{"compound": "KNa3Au2Bi2", "space_group": "Pm", "method": "r2SCAN + SOC", "energy separation of the spin-split valence bands [meV]": 4, "SOC-induced conduction-band spin splitting [meV]": 13, "coefficient α of the linear-in-k spin splitting in the conduction band [eV Å]": 0.59}